Calculated properties

When orthorhombic BaLaAgTeS₂ in Cmcm is calculated with HSE06 with spin–orbit coupling, the carrier concentration n = p in the undoped material at 900 K is 1.4e+15 per cm³.
We ran HSE06 with spin–orbit coupling on emplectite BiCuS₂ and found that its carrier concentration n = p in the undoped material at 600 K is 7.1e+15 per cm³ and its carrier concentration n = p in the undoped material at 900 K is 4.8e+17 per cm³.
We ran r2SCAN with spin–orbit coupling on Ba3Ge2N2 in P21/m (remark: The undoped crystal's own electrons and holes change the coefficient by 10 μV/K or more up to 10²¹ per cm³ at 300 K, up to 10²¹ at 600 K and up to 10²¹ at 900 K, and the second set's often at heavier doping and lower temperature too. Those values, of which some even have their sign reversed, hang on the overlap, and on giving electrons and holes the same relaxation time. r2SCAN can close a real gap. HSE06 gives these bands no gap) and found that its carrier concentration n = p in the undoped material at 300 K is 3.3e+21 per cm³, its carrier concentration n = p in the undoped material at 600 K is 3.3e+21 per cm³ and its carrier concentration n = p in the undoped material at 900 K is 3.3e+21 per cm³.
When orthorhombic BaCu₂SiTe₄ in I222 is calculated with r2SCAN with spin–orbit coupling (remark: The undoped crystal's own electrons and holes change the coefficient by 10 μV/K or more up to 10¹⁹ per cm³ at 300 K, up to 10¹⁹ at 600 K and up to 10²⁰ at 900 K, and the second set's often at heavier doping and lower temperature too. Those values, of which some even have their sign reversed, hang on the gap, and on giving electrons and holes the same relaxation time. r2SCAN usually makes a gap too narrow. HSE06 gives these bands a gap of 0.59 eV), the carrier concentration n = p in the undoped material at 300 K is 1.1e+18 per cm³, the carrier concentration n = p in the undoped material at 600 K is 7.1e+18 per cm³ and the carrier concentration n = p in the undoped material at 900 K is 1.8e+19 per cm³.